[DFT-PBEsol] tetragonal Ca2CuPtN in P4/mmm: volume of the conventional unit cell (Z = 1) = 86.02 Å³
[PET-OMAD-S+D3(BJ) (machine-learned potential)] cubic Ba2CaTeO6 in Fm-3m: volume of the conventional unit cell (Z = 4) = 587.2 Å³